Ba4RhSbO8 (Cmmm, orthorhombic), nitrogen dopant on an oxygen site, Wyckoff 8o, x = 0.25, y = 0, z = 0.26 | r2SCAN with HSE06 band edges | ZPL position for hole capture by a center of charge -1: 1.60 eV | Franck-Condon shift dFC for capture of a hole by a center of charge -1: 0.57 eV | average vibrational quantum for hole capture by a center of charge -1: 56 meV | lower bound on the HR factor for hole capture at charge -1: 10.3 | classical hole capture barrier from the configuration coordinate diagram (initial charge -1): 0.46 eV | luminescence peak if a centre of charge -1 captures a hole radiatively: 1.03 eV
C15H24Cl2FeN24O8 (R3, rhombohedral), 57Fe Mössbauer spectrum | r2SCAN+rVV10 | δ(Fe) relative to α-Fe: 0.36 mm/s | Mössbauer quadrupole splitting of iron: -0.07 mm/s | EFG Vzz (Fe): -0.44 ×10²¹ V/m² | EFG asymmetry (Fe): 0.00
ZnMnO2 (I-42d, tetragonal) | r2SCAN+U and HSE06 (remark: signs depend on the cell's orientation) | piezoelectric modulus d14: 13.8 pC/N | piezoelectric modulus d36: 16.2 pC/N
Ti10VBi5 (I422, tetragonal) | r2SCAN | ΔEf: -0.18 eV/atom
Ni7Ge (P-6m2) | r2SCAN | volume-normalised absorption cross-section of a small spherical particle in water over 400–700 nm: 16 μm²/μm³ | volume-normalised absorption cross-section of a small spherical particle in water over 700–1350 nm: 3.9 μm²/μm³
YMg11 (I41/amd, tetragonal) | r2SCAN | Drude plasma energy ħΩ_p: 3.29 eV | root mean square (RMS) electron velocity on the Fermi surface: 5.47 ×10⁵ m/s | bulk resistivity × electron mean free path: 26.4 ×10⁻¹⁶ Ω m² | minimum unscreened plasma frequency: 3.22 eV | ħω_p (max): 3.44 eV | ρλ along the most favorable axis: 24.7 ×10⁻¹⁶ Ω m²
C8H18N2O12Se2V2 (P-1) | r2SCAN+U+rVV10 | energy above the ground-state hull: 220 meV/atom | ρ_calc: 2.26 g/cm3
Li2IrSi3 (P63/mmc, hexagonal) | r2SCAN | unscreened free-electron (Drude) plasma energy: 4.24 eV | minimum unscreened ħω_p over polarizations: 3.93 eV | lowest plasmon energy ħω_pl: 1.41 eV | transparency window width above the plasmon energy: 0.00 eV | αs (opaque sample): 53 % | daylight transmission at 10 nm thickness: 25 %